NiCoAs (space group P4/nmm)
functional: r²SCAN
unit cell volume (Z = 2): 73.08 Å³

PdGd<sub>2</sub>SrO<sub>5</sub> (space group P4/mbm)
functional: r²SCAN
unit cell volume (Z = 2): 248.9 Å³

SnCa<sub>3</sub>Te<sub>4</sub> (space group P4/mmm)
functional: r²SCANh
unit cell volume (8 atoms): 260.6 Å³
volume per atom: 32.58 Å³

Cu<sub>6</sub>AuSi (space group P-6m2)
functional: PET-MAD-S 1.6 (machine-learned potential)
unit cell volume (Z = 1): 99.09 Å³
volume per atom: 12.39 Å³

AlGaN2 (space group P4/mmm)
functional: r²SCAN+D3(BJ)
cell volume V: 35.01 Å³
number of formula units Z: 1

InCo<sub>2</sub>CrC (space group P4/mmm)
functional: r²SCAN
unit cell volume: 59.00 Å³
number of formula units Z: 1
volume per atom: 11.80 Å³

FeRe (space group C2/m)
functional: WC
volume of the conventional unit cell: 99.12 Å³
number of formula units Z: 4

AlMnF<sub>5</sub> (space group Cmcm)
functional: PBE+U
volume of the unit cell (28 atoms): 353.4 Å³